Computed values

PbSbS$_2$Cl (P2$_1$/m) was studied in r2SCAN+rVV10, where its hole mass (along b) equals 0.84 m_e, its hole mass (at 3° from a) equals 1.4 m_e and its hole mass (at 3° from the normal to the ab plane) equals 6.4 m_e.
Within HSE06, Ag7RhF12 (R-3) is found to have a sizes of the largest moments within atomic spheres (Ag) of 0.20 μB and a sizes of the largest moments within atomic spheres (F) of 0.10 μB.
C6H10Cl2N2 (P-1) was studied in r2SCAN+rVV10, where its electron density of states mass equals 5.3 m_e, its effective density of conduction states at 300 K equals 3.1e+20 per cm³, its distance to the next conduction band equals 0.22 eV, its hole mass equals 15 m_e, its hole density of states mass equals 15 m_e and its effective density of valence states at 300 K equals 1.4e+21 per cm³.
Within HSE06 with spin–orbit coupling, n-type carriers in HgCu$_2$SiTe$_3$S (Cm) is found to have a highest power factor over relaxation time (300 K) of 2.8 ×10¹⁰ W/(m K² s), a highest power factor over relaxation time (600 K) of 11 ×10¹⁰ W/(m K² s) and a highest power factor over relaxation time (900 K) of 23 ×10¹⁰ W/(m K² s).